DFT results

* TiN (100)/CaIn2P2 (0001) contact: r2SCAN+rVV10 with HSE06 band edges (remark: this method failed a lab check: a barrier's change between two metals on one substrate) barrier height Φ_Bn 1.17 eV, barrier height Φ_Bp -0.03 eV
* CuCr2PuO8 (space group Cmmm): r2SCAN+U ε_2^inter(3 eV) 5.7, ε_2^inter(5 eV) 4.9
* monoclinic Pt2AuCu2 (space group C2/m): EAM (force field) bulk modulus B 202 GPa
* triclinic Pd4Te3Br4 (space group P-1): r2SCAN+rVV10 m*_DOS,h 4.1 m0, effective density of states at the valence band edge at 300 K 2.1e+20 per cm³, splitting of the top two valence bands 0.01 eV